Computed values

According to DFT (r2SCAN), Pt3Sb2 [P-3m1] has an average QTAIM charge of Pt of -0.58 e and an average QTAIM charge of Sb of 0.87 e. According to DFT (r2SCAN), Au2Pd7Y3 [R-3m] has an average QTAIM charge of Y of 1.77 e, an average QTAIM charge of Pd of -0.59 e and an average QTAIM charge of Au of -0.59 e. At the DFT (r2SCAN) level, Pd2S3Sr [P4_12_12] shows an average QTAIM charge of Sr of 1.60 e, an average QTAIM charge of Pd of 0.31 e and an average QTAIM charge of S of -0.74 e. At the DFT (r2SCAN) level, In2S4Sr [Cmcm] shows an average QTAIM charge of Sr of 1.55 e, an average QTAIM charge of In of 1.44 e and an average QTAIM charge of S of -1.11 e.